Computed values

| formula | space group | functional | result |
|---|---|---|---|
| MgZr3 | Pm-3n, No. 223 | DFT-r2SCAN | unit cell volume 182.3 Å³; number of atoms in the cell 8 |
| V2CN | P63/mmc | DFT-r2SCAN | unit cell volume (8 atoms) 69.68 Å³; volume per atom 8.710 Å³ |